We ran a learned potential on amorphous S66.6Sb16Si10Te7.4 (remark: the network and its density may be an artifact of the potential) and found that its mass density (ρ) is 3.089 g/cm^3 and its number of atoms per unit volume is 35.044 atoms/nm³.
When RuAs4 [C2/m] is calculated with r2SCAN+rVV10, the calculated density is 6.88 g/cm^3, the crystal binding energy relative to isolated atoms is 4.04 eV atom⁻¹ and the total DOS at the Fermi energy is 0.002 per eV per atom.